Simulation summary

BaGa$_{2}$Sb$_{2}$O$_{7}$ (space group R32, no. 155) was studied in r²SCAN, where its mass-specific isochoric heat capacity at 298 K equals 0.371 kJ/(kg K).